PBEsol predicts that Fe2IrAu in C2/m has a cell volume V (8 atoms) of 108.6 Å³ and a volume per atom of 13.57 Å³.